Formula & Symmetry & Method & Result \\
\hline
Li3Au & Fm-3m & GGA-PBEsol & unit cell volume 239.6 Å³; number of formula units Z 4; volume per atom 14.97 Å³ \\
CuPt$_2$NiAl$_4$ & Pmmm, no. 47 & r²SCAN & volume of the conventional unit cell (8 atoms) 106.9 Å³; volume per atom 13.37 Å³ \\
Sc$_2$Au$_2$SnGe & P-4m2, no. 115 & SCAN & volume of the conventional unit cell 125.5 Å³; number of formula units Z 1 \\
InAl$_5$P$_3$N$_3$ & P3m1, no. 156 & vdW-DF-cx & volume of the conventional unit cell (Z = 1) 195.5 Å³ \\
PtPd4Au4 & I4/mmm & PET-OMAD-S (machine-learned potential) & conventional cell volume (18 atoms) 280.8 Å³ \\
MgVO$_2$ & C2/m, no. 12 & PBE+D3 & cell volume (24 atoms) 225.4 Å³; volume per atom 9.390 Å³ \\
CsTlSe & P4/nmm & r²SCAN & unit cell volume 233.7 Å³; number of atoms in the cell 6 \\
GeSi3O8 & Pmmm & r²SCAN+rVV10 & cell volume 97.51 Å³; number of formula units Z 1; volume per atom 8.126 Å³ \\
LaNb$_3$Ga$_2$B$_4$ & P2/c, no. 13 & r²SCAN & conventional cell volume 1184 Å³; number of formula units Z 8 \\
IrAs3 & Im-3 & GGA-PBE & conventional cell volume 632.3 Å³; number of atoms in the cell 32 \\
ordered Cs$_{1.5}$Rb$_{0.5}$AuSb & Pm, no. 6 & r²SCAN+rVV10 & volume of the conventional unit cell 318.5 Å³; number of atoms in the cell 8; volume per atom 39.81 Å³ \\
CBi & Fmmm, no. 69 & r²SCAN+rVV10 & conventional cell volume (Z = 24) 1177 Å³ \\
TaZr$_3$Mo$_3$Al & R3, no. 146 & GGA-PBEsol & unit-cell volume (hexagonal axes) 427.7 Å³; number of atoms in the cell 24 \\
B$_2$O$_3$ & P2$_1$2$_1$2$_1$, no. 19 & r²SCAN+rVV10 & volume of the conventional unit cell (Z = 4) 199.2 Å³ \\
AlBN$_2$ & Pmn2$_1$, no. 31 & revTPSS & cell volume V (Z = 2) 64.57 Å³ \\
Li$_2$HgS$_2$ & P-4m2, no. 115 & r²SCAN+rVV10 & cell volume (Z = 1) 96.75 Å³; volume per atom 19.35 Å³ \\